* Sb₃Ga₂PAs₄ [No. 44]: GGA-PBEsol cell volume V 534.8 Å³, number of atoms in the cell 20, volume per atom 26.74 Å³
* Hf₅C₄Se [No. 166]: SevenNet-0 (machine-learned potential) unit cell volume (hexagonal axes) 414.4 Å³, number of formula units Z 3
* Ir₇Ge₂Si₂ [No. 156]: PET-MAD-S 1.6 (machine-learned potential) conventional cell volume 166.1 Å³, number of formula units Z 1, volume per atom 15.10 Å³
* RbTlLaInO₄ [No. 10]: r²SCAN cell volume V 140.3 Å³, number of atoms in the cell 8, volume per atom 17.54 Å³
* In₂WO₃ [No. 148]: r²SCAN cell volume (hexagonal axes, Z = 18) 1746 Å³
* NbW₂Mo₂ [No. 69]: GGA-PBE cell volume V 326.7 Å³, number of formula units Z 4, volume per atom 16.34 Å³
* Ru4Ni2Al3Ga3 [I4/mmm]: r²SCAN cell volume V 309.9 Å³, number of formula units Z 2, volume per atom 12.91 Å³
* YLuB₄C₄ [No. 83]: PET-MAD-S 1.6 (machine-learned potential) cell volume (10 atoms) 100.3 Å³
* Mn₂S₃O₈ [No. 15]: PBE+U unit cell volume (52 atoms) 867.4 Å³
* Hf₃Zr₂Nb₃N₈ [No. 229]: r²SCAN volume of the unit cell (64 atoms) 729.6 Å³
* CsSrRu₄As₄ [No. 123]: GGA-PBEsol cell volume 213.4 Å³, number of atoms in the cell 10
* CoTi₂S₄ [No. 12]: MACE-MPA-0 (machine-learned potential) conventional cell volume 222.8 Å³, number of atoms in the cell 14
* Ta₄SiC₂As [No. 187]: r²SCAN volume of the conventional unit cell 111.8 Å³, number of formula units Z 1
* Pt4Ni5 [I4/mmm]: GGA-PBEsol unit cell volume (Z = 2) 226.4 Å³
* Cs₃Co₂O₅ [No. 19]: r2SCAN+U cell volume V (Z = 4) 823.6 Å³, volume per atom 20.59 Å³
* dititanium nitride [No. 164]: AM05 cell volume V 36.29 Å³, number of atoms in the cell 3
* monoclinic InGaO₃ [No. 12]: GGA-PBEsol unit cell volume (Z = 4) 246.2 Å³
* bcc chromium: GGA-PBE cell volume V 23.54 Å³, number of atoms in the cell 2
* BeAg₂SnSe₄ [No. 82]: GGA-PBEsol unit cell volume (16 atoms) 380.8 Å³
* Ga₃AlSbAs₃ [No. 38]: HSE cell volume V 390.2 Å³, number of atoms in the cell 16, volume per atom 24.39 Å³
* Al₂PbSnO₆ [No. 123]: GGA-PBEsol conventional cell volume 136.3 Å³, number of formula units Z 1
* CuPt-ordered GaP₀.₅As₀.₅: DFT-LDA unit cell volume (hexagonal axes) 251.2 Å³, number of atoms in the cell 12
* LiTaO3 [R-3c]: GGA-PBEsol unit cell volume (hexagonal axes, 30 atoms) 319.0 Å³
* VMoO₅F [No. 1]: r2SCAN+rVV10 unit-cell volume (8 atoms) 95.76 Å³